formula	space group	functional	result
NaKTe	F-43m	AM05	lowest zone-center optical phonon frequency (negative if imaginary) 104.4 1/cm
NaSrBa$_2$	Pmmm	PBEsol	lowest zone-center optical phonon frequency (negative if imaginary) 21.99 1/cm; EPC constant λ 0.280; electron mean free path at 300 K 6.698 nm